First-principles data

C12H15Br3 in #2 was studied in r²SCAN+rVV10, where its effective mass of electrons equals 3.00 m₀. Within DFT-r2SCAN, U2FeS5 in #15 (at 600 K) is found to have an a-axis lattice thermal conductivity of a single 100 nm grain of 1.1 W/m-K, a phonon thermal conductivity in the b direction inside one 100 nm grain of 0.88 W/m-K and a lattice thermal conductivity along the c axis within a single 100 nm grain of 1.2 W/m-K. Within DFT-HSE06, CuTbTe2 in #156 (remark: 4f levels left out) is found to have a calculated band gap of 1.05 eV. Within DFT-r2SCAN, AuPd9Sc2 in #123 is found to have a real part of the relative permittivity at 633 nm of 11 and an absorptive part ε2 of the complex permittivity for 633 nm light of 20. Ac2CoPuO8 in P-1 was studied in DFT-HSE06, where its calculated minimum direct band gap equals 2.49 eV. SrGeS2O8 in #166 was studied in HSE06+BSE, where its lowest direct exciton binding energy equals 0.837 eV, its E_opt (first bright exciton) equals 4.561 eV and its n_BSE(589 nm) equals 1.946. Within DFT-r2SCAN, GaNi2Zr2 in #71 is found to have a L* (CIELAB colour) of 76, a CIE a* of 5, a b* of 1 and a metric chroma C*ab of 5. Gd3YO6 in R-3 (at 600 K) was studied in DFT-r2SCAN, where its size of cubic forces relative to harmonic forces in per cent for classical thermal motion equals 20, its 100 × τ_4ph⁻¹/τ_total⁻¹ for heat-carrying modes equals 6 and its tunnelling contribution as a percentage of thermal conductivity equals 11. Ga4In3SbAs6 in #160 was studied in DFT-PBEsol, where its atomic volume equals 25.9 Å³ per atom. Within r²SCAN+D3(BJ), Ga3W2Ti in #65 is found to have a formation energy from the elements of -0.05 eV/atom. Within r²SCAN+rVV10, HfSrS3 in #12 is found to have an atomic volume of 24.1 Å³ per atom. P4/nmm NaMgAs(001) on Fd-3m ZnFe2O4(100) was studied in r²SCAN+rVV10 with HSE06 band edges, where its band offset VBM(NaMgAs) − VBM(ZnFe2O4) equals 1.73 eV and its band offset CBM(NaMgAs) − CBM(ZnFe2O4) equals 0.598 eV.